HgMg3Se3Te [P3m1], -1.2% biaxial strain in the (11-20) plane
functional: PET-OMat-S+D3(BJ) (machine-learned potential)
lowest q = 0 optical phonon frequency ν_opt (minus sign if imaginary): 18.75 cm⁻¹

CaPd₄P₃ (calcium palladium phosphide) [No. 123]
functional: r2SCAN meta-GGA
elastic stiffness constant C11: 197 GPa
elastic stiffness constant C12: 87.6 GPa
elastic stiffness constant C13: 111 GPa
elastic stiffness constant C33: 219 GPa
elastic stiffness constant C44: 48.1 GPa
elastic stiffness constant C66: 36.4 GPa